Computed values

formula & symmetry & method & result \\
\hline
Ta3VO10 & Pmm2 & GGA-PBE & volume of the conventional unit cell (Z = 1) 173.9 Å³ \\
Sr2Au5Cd12 & R-3m & r²SCAN & unit-cell volume (hexagonal axes) 1261 Å³; number of atoms in the cell 57; volume per atom 22.12 Å³ \\
MoZnGa2Ge & No. 12 & r²SCAN & volume of the conventional unit cell 198.0 Å³; number of atoms in the cell 10; volume per atom 19.80 Å³ \\
Fr6At2Br3 & C2/m & r2SCAN+rVV10 & conventional cell volume 1330 Å³; number of formula units Z 2 \\
LiPd2F5 & No. 20 & r²SCAN & unit cell volume 393.3 Å³; number of atoms in the cell 32 \\
beta-brass (CuZn) & Pm-3m & GGA-PBE & unit cell volume (Z = 1) 26.17 Å³ \\
FeBr2F & P42/mmc & r2SCAN+rVV10 & unit cell volume (Z = 2) 177.7 Å³ \\
AlB2-type VB2 & - & r²SCAN & unit-cell volume 23.25 Å³; number of atoms in the cell 3 \\
Zn3PbTe4 & No. 221 & vdW-DF2 & cell volume V (8 atoms) 251.2 Å³ \\
Ba2ZrSnO6 & No. 123 & SevenNet-l3i5 (machine-learned potential) & unit-cell volume 150.2 Å³; number of atoms in the cell 10; volume per atom 15.02 Å³ \\
InCdGaF6 & P312 & PET-MAD-S 1.6 (machine-learned potential) & cell volume (Z = 1) 154.6 Å³ \\
Cu3PS4 & Pmn21 & SCAN & unit cell volume (Z = 2) 272.2 Å³ \\